crystal & symmetry & system & method & remark & result \\
\hline
Ti3Co2Cu & P4/mmm & -3% biaxial strain in the (001) plane & DFT (PBEsol) & - & electronic DOS in a window of about ±0.2 eV centered on the Fermi energy 1.154 states/eV per atom; spin polarisation near the Fermi level 22.68 %; maximum local spin moment 0.619 μB; strain energy 8.780 meV/atom; ⟨σ$_∥$⟩ (tension positive) -3.052 GPa \\
CsBa2US5 & Immm & - & r2SCAN+rVV10 & - & electron effective mass along a 3.5 mₑ; electron effective mass along [001] 4.0 mₑ; electron effective mass m$_e$* along the b direction 6.4 mₑ \\
ZrOs & Pm-3m & - & DFT (r2SCAN) & - & bulk modulus B$_0$ 220 GPa \\
K$_{12}$(AsO$_5$)(AsO$_4$)$_3$ & P1, no. 1 & - & r2SCAN+rVV10 & - & net magnetic moment μ 0.00 μ_B/atom \\
NiAl$_2$ & I4/mcm, no. 140 & - & DFT (r2SCAN) & - & per-atom electron population of the occupied Ni(3d) states 8.9; barycentre of the filled part of the Ni 3d band referenced to the Fermi energy -2.65 eV; per-atom electron population of the occupied Al(3p) states 2.2; barycentre of the filled part of the Al 3p band referenced to the Fermi energy -4.29 eV \\
FeCo$_2$Pd$_6$ & C2/m, no. 12 & - & DFT (r2SCAN) & - & shear modulus 60.7 GPa; Young's modulus E 163 GPa; Poisson's ratio 0.35; density 10.7 g cm⁻³; incompressibility K 175 GPa; universal anisotropy index A^U 1.6 \\
DyCu3Ga2 & P6/mmm & - & DFT (r2SCAN) & - & per-atom electron population of the occupied Ga(4p) states 2.6; barycentre of the filled part of the Ga 4p band referenced to the Fermi energy -3.52 eV \\
Zn3TiO5 & Pca21 & - & DFT (r2SCAN) & - & volume 11.4 Å^3/atom \\
Pb$_2$MnTeO$_6$ & Fm$\bar{3}$m, no. 225 & - & r2SCAN+U & - & per-atom electron population of the occupied Te(5s) states 0.7; Te 5s-band center vs. VBM (occupied states) -10.90 eV; per-atom electron population of the occupied Te(5p) states 1.2; Te 5p-band center vs. VBM (occupied states) -7.02 eV; per-atom electron population of the occupied O(2p) states 5.1; O 2p-band center vs. VBM (occupied states) -3.82 eV \\
SrY$_2$O$_4$ & Fd$\bar{3}$m, no. 227 & $\mathrm{Y_{Sr}}$ center & hybrid DFT (HSE06) & further charges may be stable & E(1+/0) - E$_{VBM}$ 5.24 eV; E$_{CBM}$ - E(1+/0) 0.04 eV \\
LaMoO$_4$Br & Pc, no. 7 & - & DFT (r2SCAN) & - & α$_e$ 6.95; α$_h$ 3.60; hole polaron binding energy 162 meV; average longitudinal optical (LO) phonon energy 43 meV \\
PtS$_2$ (0001) [P$\bar{3}$m1]/SrMg$_2$Bi$_2$ (0001) [P$\bar{3}$m1] & - & - & r2SCAN+rVV10 & - & work of separation W$_{sep}$ 0.56 J/m²; minimum atom–atom distance between film and substrate 2.58 Å \\
FeSn$_2$(CN)$_6$ & P$\bar{3}$, no. 147 & - & r2SCAN+rVV10 and r2SCAN & - & α$_e$ 4.23; conduction-band polaron binding energy 149 meV; α$_h$ 4.59; hole polaron binding energy 162 meV; hole-polaron mass m$_{pol}$ 8.6 mₑ; average longitudinal optical (LO) phonon energy 33 meV \\
Zr$_4$PdSn & P4/mcc, no. 124 & 119Sn Mössbauer spectrum & DFT (r2SCAN) & - & isomer shift at Sn nuclei (CaSnO$_3$ or SnO$_2$ standard) 1.71 mm/s; QS(Sn) -1.54 mm/s; V$_{zz}$ at the Sn nucleus 18.6 ×10²¹ V/m²; asymmetry parameter η of the Sn EFG tensor 0.00 \\
Cu$_2$CdSnSeS$_3$ & Cm, no. 8 & electrons & r2SCAN with spin–orbit coupling & The undoped crystal's own electrons and holes change the coefficient by 10 μV/K or more up to 10¹⁸ per cm³ at 600 K and up to 10¹⁹ at 900 K, and the second set's often at heavier doping and lower temperature too. Those values hang on the gap, and on giving electrons and holes the same relaxation time. r2SCAN usually makes a gap too narrow. HSE06 gives these bands a gap of 0.97 eV & highest power factor normalised by the relaxation time at 300 K 0.95 ×10¹⁰ W/(m K² s); highest power factor normalised by the relaxation time at 600 K 3.6 ×10¹⁰ W/(m K² s); highest power factor normalised by the relaxation time at 900 K 9.6 ×10¹⁰ W/(m K² s) \\
NiAl2Si & P-3m1 & - & DFT (r2SCAN) & - & absorption cross section per unit volume of a small sphere in water from 400 to 700 nm 15 μm²/μm³; absorption cross section per unit volume of a small sphere in water from 700 to 1350 nm 5.8 μm²/μm³ \\